DFT results

According to r²SCAN, MnFe6Ga6 [R-3m] has a cell volume V (hexagonal axes, 78 atoms) of 1056 Å³. According to MACE-MPA-0 (machine-learned potential), rhombohedral PbSnSTe [No. 160] has a unit-cell volume (hexagonal axes, 12 atoms) of 366.9 Å³. At the PET-MAD-S 1.6 (machine-learned potential) level, tetragonal La2Bi [No. 139] shows a cell volume of 408.3 Å³, a number of formula units Z of 4 and a volume per atom of 34.03 Å³. According to revPBE+D3, orthorhombic RbY(TeO3)2 [No. 62] has a unit cell volume (40 atoms) of 718.8 Å³. At the r²SCAN level, Eu5Sn3S12 [Pmc21] shows a volume of the conventional unit cell (Z = 2) of 923.2 Å³ and a volume per atom of 23.08 Å³. According to PET-OMat-S (machine-learned potential), tetragonal PtAu3 [No. 123] has a cell volume of 69.04 Å³ and a number of atoms in the cell of 4. At the rVV10 level, bcc Pb shows a volume of the conventional unit cell (2 atoms) of 64.59 Å³ and a volume per atom of 32.29 Å³. According to r²SCAN, cotunnite HfO2 [No. 62] has a unit cell volume (12 atoms) of 118.9 Å³. According to RPBE, tetragonal Ti2TaNbCo12 [No. 139] has a unit cell volume of 384.4 Å³ and a number of atoms in the cell of 32. According to LDA, ZrPt [Cmcm] has a cell volume V (Z = 4) of 146.6 Å³. According to PBEsol, anti-ThCr2Si2-type Gd2BiO2 has a volume of the conventional unit cell (10 atoms) of 202.4 Å³ and a volume per atom of 20.24 Å³. According to PBEsol, VPt5Ag2 [I4/mmm] has a unit-cell volume (16 atoms) of 241.3 Å³. At the BEEF-vdW level, tetragonal MnNi [No. 123] shows a cell volume of 24.16 Å³, a number of formula units Z of 1 and a volume per atom of 12.08 Å³. At the r²SCAN level, PdSi3 [Pmmn] shows a cell volume V of 118.7 Å³, a number of formula units Z of 2 and a volume per atom of 14.83 Å³. According to AM05, E-phase TiNiSi has a unit cell volume of 153.9 Å³ and a number of formula units Z of 4. At the r²SCAN level, tetragonal YRu2Ge2 [No. 139] shows a unit cell volume (10 atoms) of 176.4 Å³ and a volume per atom of 17.64 Å³.